Computed values

We ran r2SCAN+U on cobalt trifluoride (I41/a) and found that its energy relative to the most stable decomposition products is 27 meV atom⁻¹.
We ran r2SCAN+rVV10 on CsRbO (cesium rubidium oxide) (P4/nmm) and found that its calculated Eg^dir is 1.82 eV.